When SnBaTeO6 (P-6c2, hexagonal) is calculated with r²SCAN+D3(BJ)-ATM, the softest optical mode frequency at q = 0 (negative if unstable) is 52.38 1/cm, the average high-frequency dielectric constant is 3.239, the n∞ (orientational average) is 1.800 and the Δn (ne − no) is -0.122.
We ran PET-OMAD-S (machine-learned potential) on ordered Cd0.75Zn0.25O (Pm, monoclinic) (+1.8% shear strain between [001] and [010]) and found that its softest optical mode frequency at q = 0 (negative if unstable) is 43.97 1/cm.
When TiMoHfN3 (P-3m1, trigonal) is calculated with PET-OMAD-S (machine-learned potential), the softest optical mode frequency at q = 0 (negative if unstable) is 71.88 1/cm.
When HfPtPdAg (I-4m2) is calculated with HSE, the softest optical mode frequency at q = 0 (negative if unstable) is 111.1 1/cm.
When AlHfC2 (P4/mmm, tetragonal) (+2.4% uniaxial strain along [001]) is calculated with PET-MAD-S 1.6 (machine-learned potential), the softest optical mode frequency at q = 0 (negative if unstable) is 227.7 1/cm.
When Pd8Hf (I4/mmm, tetragonal) is calculated with GGA-PBEsol, the softest optical mode frequency at q = 0 (negative if unstable) is 113.2 1/cm.
When ZnLuAsO (P4/nmm, tetragonal) is calculated with PET-MAD-S 1.6 (machine-learned potential), the softest optical mode frequency at q = 0 (negative if unstable) is 40.11 1/cm, the average lattice thermal conductivity at 300 K is 3.336 W/m·K, the κ_lat ⊥ c at 300 K is 4.344 W/m·K, the κL,c(300 K) is 1.320 W/m·K and the average lattice thermal conductivity of the isotopically pure crystal at 300 K is 3.346 W/m·K.
We ran SevenNet-0 (machine-learned potential) on Ga2AgPTe2 (I-4m2, tetragonal) and found that its softest optical mode frequency at q = 0 (negative if unstable) is 33.19 1/cm.
We ran rVV10 on GaLaO2S (P4mm, tetragonal) and found that its softest optical mode frequency at q = 0 (negative if unstable) is 124.0 1/cm.
We ran r²SCAN+D3(BJ) on YZnNS (R-3m) and found that its softest optical mode frequency at q = 0 (negative if unstable) is 55.42 1/cm.
We ran HSE12s on Au4Pd4Ge (I4/mmm, tetragonal) and found that its softest optical mode frequency at q = 0 (negative if unstable) is 59.05 1/cm.
We ran r²SCAN+D3(BJ) on ZrVS3Te (P3m1, trigonal) and found that its softest optical mode frequency at q = 0 (negative if unstable) is 25.16 1/cm.